Computed values

According to strained cells' stresses (r2SCAN), BeZnSi2P4 in I-4 (temperature: 600, bands: hse06, carriers: holes, doping: 19) has a longitudinal elastic constant supplied to AMSET of 186 GPa.
At the strained cells' stresses (r2SCAN+rVV10) level, Al<sub>2</sub>SeTe<sub>2</sub> in Cc (temperature: 600, carriers: electrons, doping: 19) shows a longitudinal elastic constant supplied to AMSET of 56 GPa.
According to strained cells' stresses (r2SCAN), AgZnGaS3 in I-42d (temperature: 600, bands: hse06, carriers: electrons, doping: 19) has a longitudinal elastic constant supplied to AMSET of 108 GPa.
According to strained cells' stresses (r2SCAN+rVV10), GeO<sub>3</sub>Zr in R-3 has a longitudinal elastic constant supplied to AMSET of 76 GPa.
According to strained cells' stresses (r2SCAN), Cu<sub>3</sub>S<sub>2</sub>Tl in C2/m has a longitudinal elastic constant supplied to AMSET of 74 GPa.
According to strained cells' stresses (r2SCAN), Ga<sub>2</sub>SeSi in I-42d has a longitudinal elastic constant supplied to AMSET of 114 GPa.
According to strained cells' stresses (r2SCAN+D4), AsAuSe in Pca2<sub>1</sub> has a longitudinal elastic constant supplied to AMSET of 66 GPa.
At the strained cells' stresses (r2SCAN+rVV10) level, GeMg<sub>4</sub>Si in R-3m (temperature: 300, bands: hse06, carriers: electrons, doping: 19) shows a longitudinal elastic constant supplied to AMSET of 125 GPa.
According to strained cells' stresses (r2SCAN), HfNiSn half-Heusler has a longitudinal elastic constant supplied to AMSET of 256 GPa.
According to strained cells' stresses (r2SCAN+rVV10), CuAl5Te8 in P-42m has a longitudinal elastic constant supplied to AMSET of 69 GPa.
At the strained cells' stresses (r2SCAN) level, Cu2Ga2Te3S in C2 shows a longitudinal elastic constant supplied to AMSET of 101 GPa.
According to strained cells' stresses (r2SCAN), Ag<sub>2</sub>CdGeS<sub>4</sub> in Pna2<sub>1</sub> has a longitudinal elastic constant supplied to AMSET of 79 GPa.